Computed values

| compound | symmetry | theory | result |
|---|---|---|---|
| RhAuO2 | P63/mmc, hexagonal | HSE12s | unit-cell volume 99.62 Å³; number of formula units Z 2 |
| Pt2Ta5Ti | P-4m2, tetragonal | PBEsol | volume of the unit cell 133.4 Å³; number of atoms in the cell 8 |
| ZnMg3O4 | R-3m, rhombohedral | PBEsol | cell volume (hexagonal axes) 226.5 Å³; number of formula units Z 3 |
| Ga2Al2P2AsSb | Pmm2, orthorhombic | SCAN | cell volume V 183.1 Å³; number of formula units Z 1 |
| ZnMgBa2N | P4/mmm, tetragonal | PBEsol | volume of the unit cell 132.4 Å³; number of atoms in the cell 5; volume per atom 26.48 Å³ |
| RbCuZrS3 | Cmcm | r2SCAN+D3 | volume of the conventional unit cell (24 atoms) 531.1 Å³; volume per atom 22.13 Å³ |
| Na3VH6 | R-3 | r2SCAN | unit cell volume (hexagonal axes) 351.7 Å³; number of atoms in the cell 30 |
| L12 Ag3Au | - | PBE | unit-cell volume 71.52 Å³; number of atoms in the cell 4 |
| chalcopyrite-type zinc tin antimonide | - | r2SCAN | unit-cell volume 505.3 Å³; number of formula units Z 4; volume per atom 31.58 Å³ |
| lead zirconate titanate 50/50 | Amm2, orthorhombic | PBE | conventional cell volume (20 atoms) 287.0 Å³ |
| ZnPdNiLa2 | Imm2, orthorhombic | HSE06 | cell volume 219.5 Å³; number of formula units Z 2 |
| NiZr16As15 | Im-3m, cubic | r2SCAN | unit cell volume (Z = 2) 1293 Å³ |